DFT results

compound & space group & system & functional & remark & result \\
\hline
RbSr$_2$Nb$_3$O$_{10}$ & P4/mmm & conduction electrons & HSE06+SOC & - & thermoelectric power (TEP) at room temperature with doping of 1e+18 per cubic centimetre -431 uV/K; thermoelectric power (TEP) at room temperature with doping of 1e+19 per cubic centimetre -233 uV/K; thermoelectric power (TEP) at room temperature with doping of 1e+20 per cubic centimetre -57 uV/K \\
TbSF & P4/nmm & electrons & r2SCAN+SOC & - & thermoelectric power (TEP) at room temperature with doping of 1e+18 per cubic centimetre -386 uV/K; thermoelectric power (TEP) at room temperature with doping of 1e+19 per cubic centimetre -197 uV/K; thermoelectric power (TEP) at room temperature with doping of 1e+20 per cubic centimetre -60 uV/K \\
NaGe$_3$P$_3$ & Pmc2$_1$ & conduction electrons & r2SCAN+SOC & - & thermoelectric power (TEP) at room temperature with doping of 1e+18 per cubic centimetre -375 uV/K; thermoelectric power (TEP) at room temperature with doping of 1e+19 per cubic centimetre -188 uV/K; thermoelectric power (TEP) at room temperature with doping of 1e+20 per cubic centimetre -57 uV/K; thermoelectric power (TEP) at room temperature with doping of 1e+21 per cubic centimetre -67 uV/K \\
Ca$_2$Sb$_2$S$_5$ & P2$_1$/c & conduction electrons & HSE06+SOC & - & thermoelectric power (TEP) at room temperature with doping of 1e+18 per cubic centimetre -545 uV/K; thermoelectric power (TEP) at room temperature with doping of 1e+19 per cubic centimetre -347 uV/K; thermoelectric power (TEP) at room temperature with doping of 1e+20 per cubic centimetre -156 uV/K; thermoelectric power (TEP) at room temperature with doping of 1e+21 per cubic centimetre -11 uV/K \\
Ba$_2$ZnSb$_2$ & Ibam & hole transport & r2SCAN+SOC & The undoped crystal's own electrons and holes change the coefficient by 10 μV/K or more up to 10¹⁹ per cm³ at 600 K and up to 10¹⁹ at 900 K, and the second set's often at heavier doping and lower temperature too. Those values hang on the gap, and on giving electrons and holes the same relaxation time. r2SCAN usually makes a gap too narrow. HSE06 gives these bands a gap of 0.58 eV & thermoelectric power (TEP) at room temperature with doping of 1e+18 per cubic centimetre 462 uV/K; thermoelectric power (TEP) at room temperature with doping of 1e+19 per cubic centimetre 270 uV/K; thermoelectric power (TEP) at room temperature with doping of 1e+20 per cubic centimetre 110 uV/K; thermoelectric power (TEP) at room temperature with doping of 1e+21 per cubic centimetre 40 uV/K \\
CsAg$_3$Se$_2$ & C2/m & hole transport & HSE06+SOC & - & thermoelectric power (TEP) at room temperature with doping of 1e+18 per cubic centimetre 544 uV/K; thermoelectric power (TEP) at room temperature with doping of 1e+19 per cubic centimetre 347 uV/K; thermoelectric power (TEP) at room temperature with doping of 1e+20 per cubic centimetre 158 uV/K; thermoelectric power (TEP) at room temperature with doping of 1e+21 per cubic centimetre 38 uV/K \\
Hf$_2$Ni$_2$AlSb & I-42d & hole transport & HSE06+SOC & - & thermoelectric power (TEP) at room temperature with doping of 1e+18 per cubic centimetre 622 uV/K; thermoelectric power (TEP) at room temperature with doping of 1e+19 per cubic centimetre 425 uV/K; thermoelectric power (TEP) at room temperature with doping of 1e+20 per cubic centimetre 239 uV/K; thermoelectric power (TEP) at room temperature with doping of 1e+21 per cubic centimetre 90 uV/K \\
AuInSnSe$_3$ & Cmcm & hole transport & r2SCAN+SOC & The undoped crystal's own electrons and holes change the coefficient by 10 μV/K or more up to 10¹⁹ per cm³ at 600 K and up to 10¹⁹ at 900 K, and the second set's often at heavier doping and lower temperature too. Those values hang on the gap, and on giving electrons and holes the same relaxation time. r2SCAN usually makes a gap too narrow. HSE06 gives these bands a gap of 0.63 eV & thermoelectric power (TEP) at room temperature with doping of 1e+18 per cubic centimetre 435 uV/K; thermoelectric power (TEP) at room temperature with doping of 1e+19 per cubic centimetre 243 uV/K; thermoelectric power (TEP) at room temperature with doping of 1e+20 per cubic centimetre 89 uV/K; thermoelectric power (TEP) at room temperature with doping of 1e+21 per cubic centimetre 17 uV/K \\
AgCdAlTe$_3$ & Cm & hole transport & r2SCAN+SOC & The undoped crystal's own electrons and holes change the coefficient by 10 μV/K or more up to 10¹⁸ per cm³ at 900 K, and the second set's often at heavier doping and lower temperature too. Those values hang on the gap, and on giving electrons and holes the same relaxation time. r2SCAN usually makes a gap too narrow. HSE06 gives these bands a gap of 1.22 eV & thermoelectric power (TEP) at room temperature with doping of 1e+18 per cubic centimetre 483 uV/K; thermoelectric power (TEP) at room temperature with doping of 1e+19 per cubic centimetre 294 uV/K; thermoelectric power (TEP) at room temperature with doping of 1e+20 per cubic centimetre 135 uV/K; thermoelectric power (TEP) at room temperature with doping of 1e+21 per cubic centimetre 23 uV/K \\
BiInF$_6$ & R-3 & conduction electrons & r2SCAN+SOC & - & thermoelectric power (TEP) at room temperature with doping of 1e+18 per cubic centimetre -634 uV/K; thermoelectric power (TEP) at room temperature with doping of 1e+19 per cubic centimetre -437 uV/K; thermoelectric power (TEP) at room temperature with doping of 1e+20 per cubic centimetre -244 uV/K; thermoelectric power (TEP) at room temperature with doping of 1e+21 per cubic centimetre -87 uV/K \\
RbAuBr$_4$ & P2$_1$/c & conduction electrons & HSE06+SOC & - & thermoelectric power (TEP) at room temperature with doping of 1e+18 per cubic centimetre -709 uV/K; thermoelectric power (TEP) at room temperature with doping of 1e+19 per cubic centimetre -510 uV/K; thermoelectric power (TEP) at room temperature with doping of 1e+20 per cubic centimetre -312 uV/K; thermoelectric power (TEP) at room temperature with doping of 1e+21 per cubic centimetre -108 uV/K \\
γ-Sr$_3$WO$_6$ & - & conduction electrons & r2SCAN+SOC & - & thermoelectric power (TEP) at room temperature with doping of 1e+18 per cubic centimetre -621 uV/K; thermoelectric power (TEP) at room temperature with doping of 1e+19 per cubic centimetre -423 uV/K; thermoelectric power (TEP) at room temperature with doping of 1e+20 per cubic centimetre -231 uV/K; thermoelectric power (TEP) at room temperature with doping of 1e+21 per cubic centimetre -54 uV/K \\